1. Rb2HgBr in Cmcm: r2SCAN+rVV10 unit-cell volume (16 atoms) 670.7 Å³
2. B3 AlAs: LDA unit-cell volume (Z = 4) 178.6 Å³
3. Cd4MgSe2Te3 in Imm2: PBEsol unit-cell volume 631.2 Å³, number of formula units Z 2
4. MgSiO3 in R3c: PBEsol unit-cell volume (hexagonal axes, 30 atoms) 255.9 Å³
5. Sr3La(BO3)3 in R-3: HSE06 unit-cell volume (hexagonal axes) 1342 Å³, number of atoms in the cell 96, volume per atom 13.98 Å³
6. ZrPo in P63/mmc: PET-MAD-S 1.6 (machine-learned potential) unit-cell volume 103.6 Å³, number of formula units Z 2, volume per atom 25.90 Å³
7. Zr5SnB8Bi in P3m1: r2SCAN+rVV10 unit-cell volume (Z = 1) 202.9 Å³
8. MnCo5Pd2 in I4/mmm: HSE06 unit-cell volume 212.1 Å³, number of atoms in the cell 16
9. orthorhombic LaFeO3: PBE unit-cell volume 247.8 Å³, number of formula units Z 4
10. SrAl2 in I41/amd: BLYP unit-cell volume 344.6 Å³, number of atoms in the cell 12
11. Cs2AgF4 in Cmce: r2SCAN-L unit-cell volume (Z = 4) 598.1 Å³
12. LaNiC2 in Amm2: vdW-DF2 unit-cell volume (Z = 2) 121.2 Å³